| formula | symmetry | system | functional | OH adsorption energy (RPBE) [eV] | OOH adsorption energy (RPBE) [eV] | OH adsorption energy minus OOH adsorption energy using the RPBE functional [eV] |
|---|---|---|---|---|---|---|
| orthorhombic Pd3Te2(110) | Cmcm | slab: large | RPBE | 1.29 | 4.56 | -3.269 |